First-principles data

Compound	Space group	Functional	Result
tetragonal Ce$_3$Ru$_4$Ge$_{13}$	P4$_2$mc, no. 105	DFT-r2SCAN	magnetisation 0.014 T; spin polarisation at Fermi level -13 %
rhombohedral BaSrCuAl	R3m, no. 160	r²SCAN+rVV10	mean Bader charge (Ba) 0.79 e; mean Bader charge (Sr) 0.93 e; mean Bader charge (Cu) -1.50 e; mean Bader charge (Al) -0.22 e